First-principles data

According to HSE, vanadium (V, which isn't a vacancy) on Si's site next to a vacancy of Si in 4H-SiC in P63mc (remark: V_Si–v_Si can rearrange into a lower defect; v_Si can rearrange into a lower defect) has a complex binding energy for Fermi energy at mid-gap (positive = bound) of 0.74 eV.
At the PBE0 level, the In-Ba pair (InHf–BaHf) in monoclinic hafnia shows a complex binding energy for Ba_Hf²⁻ + In_Hf¹⁻ -> (Ba_Hf-In_Hf)³⁻ (positive = bound) of -0.11 eV.